DFT results

Ba3Lu4O9 (R3) by HSE06 -> volume of the conventional unit cell (hexagonal axes, 48 atoms) 782.7 Å³
Sr3PdO4 (Pnma) by r²SCAN+rVV10 -> cell volume V (Z = 4) 495.4 Å³
Li₅HF₄ (C2/m) by r2SCAN -> unit cell volume 158.0 Å³, number of formula units Z 2, volume per atom 7.902 Å³
potassium bismuthate (R3̄c) by SevenNet-l3i5 (machine-learned potential) -> unit cell volume (hexagonal axes, 30 atoms) 465.1 Å³
LaLuAl2O6 (I-42m) by PBE -> unit cell volume 213.3 Å³, number of atoms in the cell 20
indium arsenide (Pa3̄) by r²SCAN+rVV10 -> unit-cell volume 412.4 Å³, number of atoms in the cell 16
samarium oxychloride (R3̄m) by r²SCAN+rVV10 -> unit-cell volume (hexagonal axes, Z = 6) 367.9 Å³
TiW₂Ta (Pm) by PBEsol -> cell volume V (Z = 1) 64.48 Å³
Pt4GeSi3 (P21) by r2SCAN -> volume of the conventional unit cell (16 atoms) 247.8 Å³
Mo₂V₅Ti (I4/mmm) by MACE-MPA-0 (machine-learned potential) -> cell volume V (16 atoms) 229.2 Å³
AlNb₃C₂ (P6₃/mmc) by r2SCAN -> unit cell volume 161.2 Å³, number of atoms in the cell 12, volume per atom 13.43 Å³
TiSi₂C₃ (P3m1) by PET-OMat-S (machine-learned potential) -> cell volume V 68.62 Å³, number of atoms in the cell 6, volume per atom 11.44 Å³
SnScTe (P4/nmm) by LDA -> cell volume (Z = 2) 140.0 Å³
HfSnO4 (P4/mmm) by LDA -> volume of the unit cell 63.47 Å³, number of formula units Z 1, volume per atom 10.58 Å³
Zn₂WHf₅ (I4/mmm) by HISS -> cell volume (Z = 2) 311.2 Å³, volume per atom 19.45 Å³
Sm₄SbSe₃ (I4/mmm) by PET-OMat-S (machine-learned potential) -> unit-cell volume (Z = 2) 436.0 Å³
IST (P3̄m1) by PBEsol -> volume of the unit cell 171.0 Å³, number of atoms in the cell 6
SnHf₃₀AuC₁₅TeBr₂₈ (Cm) by r2SCAN -> volume of the conventional unit cell (Z = 2) 3669 Å³
BiSbSe₃ (C2) by PBEsol -> unit-cell volume 539.4 Å³, number of atoms in the cell 20
NbCu₂CsS₄ (Ama2) by PBE -> unit-cell volume 852.2 Å³, number of formula units Z 4, volume per atom 26.63 Å³
Mo3ReS4Se4 (P-6m2) by PBE+D3(BJ) -> unit cell volume 221.8 Å³, number of formula units Z 1, volume per atom 18.48 Å³
Fe₄Y₃B₄C₃ (I4/mmm) by r2SCAN -> conventional cell volume 336.6 Å³, number of atoms in the cell 28, volume per atom 12.02 Å³
GeSi5N8 (F-43m) by HSE06 -> volume of the conventional unit cell 472.3 Å³, number of formula units Z 4
AlNb₂N (P3̄m1) by r2SCAN -> conventional cell volume (Z = 1) 56.56 Å³, volume per atom 14.14 Å³
Ni₂Pd₅Fe₂Si (P4/mmm) by LDA -> unit cell volume 126.7 Å³, number of formula units Z 1, volume per atom 12.67 Å³
Zn₂CaPBr₃ (Pm) by r2SCAN -> volume of the conventional unit cell (7 atoms) 194.8 Å³, volume per atom 27.83 Å³
AlGa₃P₂As₂ (Cmm2) by PET-OMAD-S (machine-learned potential) -> unit-cell volume 343.1 Å³, number of formula units Z 2
La₄TeSe₂S₅ (P1) by GAM -> cell volume V 322.1 Å³, number of formula units Z 1, volume per atom 26.84 Å³
AlCu (P21/m) by PBEsol -> volume of the conventional unit cell (8 atoms) 108.6 Å³
FeY₂O₄ (I4/mmm) by MACE-MPA-0 (machine-learned potential) -> unit cell volume (14 atoms) 177.7 Å³, volume per atom 12.69 Å³
Pd₂GeSi (Pmma) by PBE -> cell volume V 122.7 Å³, number of formula units Z 2
Sr2IrZn (Amm2) by vdW-DF2 -> unit cell volume 237.2 Å³, number of atoms in the cell 8